DFT results

Compound; Symmetry; System; Method; Remark; Result
wurtzite AlN; No. 186; germanium-gallium pair (Ge_Al–Ga_Al); r²SCAN; -; "metastable transition level above valence band (+1/0) 4.55 eV; metastable transition level above valence band (0/-1) 3.77 eV"
hexagonal La2O3; P-3m1; N on O's site; PBE0; "the host may rearrange around N_O(+7); N_O(+7) may not be converged"; metastable transition level above valence band (+7/+6) 1.26 eV
HfZrO4; Pc; Ga on Hf's site next to Sc on Hf's site, an ordered alloy; r²SCAN; -; "metastable transition level above valence band (-1/-2) 0.49 eV; metastable transition level above valence band (-2/-3) 4.73 eV"
monoclinic HfO2; P21/c; Mg on Hf's site next to Ta on Hf's site; r²SCAN; -; metastable transition level above valence band (0/-1) 0.16 eV
zinc blende ZnSe; -; zinc–selenium divacancy (V_Zn–V_Se); r²SCAN; -; metastable transition level above valence band (-1/-2) 1.12 eV
zinc-blende GaAs; F-43m; Zn on Ga's site next to a vacancy of As; r²SCAN; -; "metastable transition level above valence band (+2/+1) 0.23 eV; metastable transition level above valence band (+1/0) -0.09 eV; metastable transition level above valence band (0/-1) 0.86 eV"
m-ZrO2; -; vacancy-chlorine pair (V_Zr–Cl_O); r²SCAN; "Cl_O–v_Zr(0) can rearrange into a lower defect; the host may rearrange around Cl_O–v_Zr(0); Cl_O–v_Zr can rearrange into a lower defect"; metastable transition level above valence band (0/-1) 0.55 eV
wurtzite GaN; P63mc; Be on Ga's site next to Mg on Ga's site; r²SCAN; the host may rearrange around Be_Ga–Mg_Ga(+1); metastable transition level above valence band (+1/0) -0.74 eV
zircon-type HfSiO4; -; vacancy-fluorine pair (V_Hf–F_O); r²SCAN; the host may rearrange around F_O–v_Hf(+1); metastable transition level above valence band (+1/0) 0.47 eV
tetragonal GeO2; -; nitrogen-arsenic pair (N_O–As_Ge); HSE06; "As_Ge–N_O(+6) may not be converged; the host may rearrange around As_Ge–N_O(+6)"; "metastable transition level above valence band (+6/+5) 0.15 eV; metastable transition level below conduction band (+6/+5) 3.59 eV"
beta-Ga2O3; No. 12; vacancy-nitrogen pair (V_O–N_O); HSE06; -; "metastable transition level above valence band (+1/0) 3.53 eV; metastable transition level below conduction band (+1/0) 0.65 eV; metastable transition level above valence band (0/-1) 2.87 eV; metastable transition level below conduction band (0/-1) 1.32 eV"